DFT-r2SCAN run on YZrSi (P4/nmm) finished: energy above hull = 44 meV/atom, cohesive energy = 5.54 eV/atom, states at Fermi level = 0.71 per eV per atom, unenhanced Sommerfeld coefficient = 5.01 mJ/(mol K²), density = 5.04 g/cm³
DFT-r2SCAN run on Ba₂CuAuO₄ (P4/mmm) finished: energy above hull = 34 meV/atom, cohesive energy = 4.60 eV/atom, states at Fermi level = 0.50 per eV per atom, unenhanced Sommerfeld coefficient = 9.36 mJ/(mol K²), density = 7.38 g/cm³, formation energy with spin-orbit coupling = -1.758 eV/atom